| compound | space group | method | remark | result |
|---|---|---|---|---|
| CdSnO2 | P4mm | DFT-LDA | - | volume of the unit cell (Z = 3) 194.7 Å³; volume per atom 16.22 Å³ |
| MgP2H4 | I-42d | hybrid DFT (HSE06) | - | volume of the unit cell (28 atoms) 618.5 Å³; volume per atom 22.09 Å³ |
| Pb$_{4}$CdTe$_{2}$Se$_{3}$ | Cm | GFN1-xTB (tight binding) | - | volume of the unit cell (20 atoms) 552.3 Å³ |
| Cr$_{5}$Au$_{3}$ | P4/mmm | DFT (r2SCAN) | doubtful: it relaxed to a cell whose proportions differ from the given one's by over 8% | volume of the unit cell (8 atoms) 127.1 Å³; volume per atom 15.89 Å³ |
| BiSbTeSe$_{2}$ | R3m | r2SCAN+D4 | - | volume of the unit cell (hexagonal axes, 15 atoms) 453.2 Å³ |
| CoNi$_{14}$In$_{7}$ | C2/m | DFT (PBEsol) | - | volume of the unit cell 599.7 Å³; number of formula units Z 2; volume per atom 13.63 Å³ |
| Nb8Sn | I4/mmm | DFT (r2SCAN) | - | volume of the unit cell 332.3 Å³; number of formula units Z 2 |
| zinc-blende HgTe | - | DFT (r2SCAN) | - | volume of the unit cell 284.7 Å³; number of atoms in the cell 8; volume per atom 35.59 Å³ |
| Lu2Si2O7 | Fd-3m | r2SCAN+rVV10 | - | volume of the unit cell (Z = 8) 854.9 Å³ |
| BaSrLaTaO6 | Cm | OFR2 | - | volume of the unit cell (Z = 2) 308.6 Å³; volume per atom 15.43 Å³ |
| MgIn2N2 | R-3m | DFT (r2SCAN) | - | volume of the unit cell (hexagonal axes) 218.4 Å³; number of atoms in the cell 15; volume per atom 14.56 Å³ |
| Ir$_{3}$GaB$_{2}$ | I-4m2 | DFT (r2SCAN) | - | volume of the unit cell (Z = 2) 142.4 Å³ |
| L12 Ni$_{3}$Ge | - | vdW-DF2 | - | volume of the unit cell (Z = 1) 49.89 Å³; volume per atom 12.47 Å³ |
| K$_{2}$ZnGeO$_{4}$ | Pca2$_{1}$ | DFT (r2SCAN) | - | volume of the unit cell 969.6 Å³; number of atoms in the cell 64 |
| MgAgScTe$_{3}$ | Cm | DFT (r2SCAN) | - | volume of the unit cell 408.5 Å³; number of atoms in the cell 12 |
| Ag8Cu | P-1 | EAM (force field) | - | volume of the unit cell (9 atoms) 149.0 Å³ |
| CuAgIn$_{2}$S$_{4}$ | I-4 | DFT (PBEsol) | - | volume of the unit cell (Z = 2) 356.0 Å³ |
| Ti$_{20}$Si$_{12}$C | P2/m | DFT (r2SCAN) | - | volume of the unit cell (33 atoms) 491.0 Å³; volume per atom 14.88 Å³ |
| Cs$_{2}$MnF$_{2}$I$_{4}$ | I4/mmm | MACE-MPA-0 (machine-learned potential) | - | volume of the unit cell 729.7 Å³; number of formula units Z 2 |
| BaCdP | C2/m | DFT (r2SCAN) | - | volume of the unit cell 355.7 Å³; number of formula units Z 4; volume per atom 29.64 Å³ |
| Sn$_{4}$PbSe$_{5}$ | I4/m | DFT-LDA | - | volume of the unit cell (20 atoms) 520.3 Å³ |
| AuBO$_{2}$ | I-4m2 | DFT (r2SCAN) | - | volume of the unit cell (8 atoms) 80.16 Å³; volume per atom 10.02 Å³ |
| Cs$_{4}$Cu$_{21}$Au$_{15}$ | P-3m1 | r2SCAN+rVV10 | - | volume of the unit cell 942.4 Å³; number of atoms in the cell 40 |
| wurtzite-stannite Cu2CdGeS4 | Pmn21 | r2SCANh | - | volume of the unit cell (16 atoms) 316.5 Å³; volume per atom 19.78 Å³ |
| Na$_{4}$U$_{3}$MoN$_{8}$ | R-3m | DFT (r2SCAN) | - | volume of the unit cell (hexagonal axes) 673.4 Å³; number of atoms in the cell 48 |
| Sr$_{4}$PbS$_{5}$ | I4/m | DFT (PBEsol) | - | volume of the unit cell (Z = 2) 528.8 Å³ |
| petzite (Ag3AuTe2) | - | r2SCAN+rVV10 | - | volume of the unit cell 1114 Å³; number of atoms in the cell 48 |
| CsCl-type CoAl | - | DFT (PBEsol) | - | volume of the unit cell (2 atoms) 22.66 Å³ |
| rock-salt LuS | Fm-3m | SevenNet-l3i5 (machine-learned potential) | - | volume of the unit cell (Z = 4) 155.9 Å³ |
| SrRhO6I | P312 | DFT (PBEsol) | - | volume of the unit cell (9 atoms) 125.7 Å³ |
| NbW$_{8}$ | I4/mmm | GFN1-xTB (tight binding) | - | volume of the unit cell 301.5 Å³; number of atoms in the cell 18 |
| Sr$_{2}$PtAg | R3m | DFT (r2SCAN) | - | volume of the unit cell (hexagonal axes, Z = 3) 422.6 Å³ |